First-principles data

Calculations on HgZnTe2 (R3m) with PBE yield a minimum optical phonon frequency ω_min at the Γ point (imaginary modes negative) of 25.22 cm^-1.